Crystal; Space group; Case; Theory; Remark; Result; lab value
Zn₆AuTi; No. 123; -; r2SCAN meta-GGA; -; "EFG V_zz (Ti) 0.85 ×10²¹ V/m²; EFG asymmetry parameter η at the Ti site 0.00; Ti quadrupolar coupling constant C_Q (absolute value) 5.05 MHz; maximum titanium nuclear quadrupole resonance (NQR) frequency 1.08 MHz"; -
low-temperature Sn₂Co₃; -; -; r2SCAN meta-GGA; -; E_form 0.10 eV per atom; Sn2Co3 (NiAs type, P63/mmc): formation enthalpy -56.4 kJ/mol, or -0.117 eV/atom (298 K)
Lu₂SrS₄; No. 227; -; DFT (PBEsol); -; static dielectric constant κ 12.7; -
Rb2MoS3; P-1; -; HSE06 hybrid DFT; -; maximum absolute site-projected moment within Mo spheres 0.63 μ_B; -
CrZnCsCl₆; No. 149; -; HSE06 hybrid DFT; -; maximum absolute site-projected moment within Cr spheres 2.77 μ_B; -
LiEu₂CN₂I₃; No. 227; -; r2SCAN meta-GGA; -; "n-type DOS effective mass 0.63 m₀; effective conduction band density of states (300 K) 1.3e+19 per cm³; energy separation to the next conduction band of the same spin 0.00 eV; energy separation to the opposite-spin conduction band minimum 0.54 eV; valence-band density-of-states effective mass 39 m₀; effective DOS N_v (T = 300 K) 6.1e+21 per cm³"; -
Sn₂Ta(0001) slab; No. 181; slab thickness = 14.8 Å; HSE06 hybrid DFT; doubtful: it includes the strain energy of another functional's geometry; surface energy per unit area 1.40 J/m²; -
ZnCoRhTa; No. 216; -; PET-OMat-S (machine-learned potential); -; mean atomic volume 14.1 Å^3/atom; -